DFT results

Formula  Symmetry  Functional  mh* (harmonic average over directions) [m_e]
NaSbN2  R-3m, No. 166  DFT (PBE)  1.794